Formula, Space group, Theory, Remark, Result
amorphous C61H26Si13 (ρ = 2.072 g/cm³), -, r²SCAN+rVV10, a learned potential made the glass, specific heat capacity in the harmonic approximation at 100 K 0.208 J/(g K); specific heat capacity in the harmonic approximation at 150 K 0.379 J/(g K); specific heat capacity in the harmonic approximation at 200 K 0.549 J/(g K); specific heat capacity in the harmonic approximation at 250 K 0.713 J/(g K); specific heat capacity in the harmonic approximation at 300 K 0.866 J/(g K); specific heat capacity in the harmonic approximation at 400 K 1.13 J/(g K)
orthorhombic Zr-Pd-In compound ZrPdIn, "Cmcm, orthorhombic", GGA-PBEsol, -, lowest zone-center optical phonon frequency (negative if imaginary) 52.80 cm^-1